Calculated properties

We ran PBEsol+DMFT on a (100)-oriented slab of CoZrBC (about 10 Å thick (on the ordered crystal's own axes), with Pt for the outermost Co) and found that its Sommerfeld coefficient γ is 4.084 mJ/(mol K²). We ran DFT (r2SCAN) on GaPd6Ba2Sb in R-3m, No. 166 and found that its hull distance is 64 meV per atom, its energy of cohesion is 4.07 eV atom⁻¹, its DOS at the Fermi level is 0.16 per eV per atom, its bare Sommerfeld coefficient is 3.9 mJ/(mol K²), its density is 7.83 g/cm³ and its ΔEf with SOC is -0.658 eV atom⁻¹. We ran DFT (r2SCAN) on Al2Tc2LaB in P4/mmm, No. 123 and found that its hull distance is 1 meV per atom, its energy of cohesion is 5.48 eV atom⁻¹, its DOS at the Fermi level is 0.54 per eV per atom, its bare Sommerfeld coefficient is 7.68 mJ/(mol K²) and its density is 6.37 g/cm³. When MgAg2F5 in Pbcn, No. 60 is calculated with DFT (r2SCAN), the hull distance is 104 meV per atom, the energy of cohesion is 3.61 eV atom⁻¹, the DOS at the Fermi level is 0.12 per eV per atom, the bare Sommerfeld coefficient is 2.32 mJ/(mol K²) and the density is 4.89 g/cm³.